First-principles data

Crystal & Space group & Case & Functional & Result \\
\hline
hexagonal Cu2Ca2AsSb (11-20) & P-6m2, #187 & 6.4 Å film & r²SCAN & surface ionization energy 4.29 eV \\
rhombohedral RhSrBa3O6 & R-3c, #167 & at 300 K & r²SCAN & lattice thermal conductivity (a) 3.2 W/(m K); lattice thermal conductivity (b) 3.2 W/(m K); lattice thermal conductivity (c) 4.6 W/(m K) \\
cubic PbNa6Br8 & Fm-3m, #225 & - & r2SCAN+rVV10 & gap slope with pressure -52.9 meV/GPa; calculated gap slope with log volume 1.06 eV; calculated least direct gap slope with log volume 0.46 eV; hydrostatic bulk modulus 20.1 GPa \\
dehydroxylated pyrophyllite (Al2Si4O11) & - & interstitial aluminum (Al_i) & r2SCAN+rVV10 with HSE06 band edges & zero phonon line (electron capture at charge +2) 4.19 eV; relaxation energy (electron capture at charge +2) 2.02 eV; emission peak if radiative (electron capture at charge +2) 2.17 eV; emission width at 300 K (electron capture at charge +2) 0.84 eV \\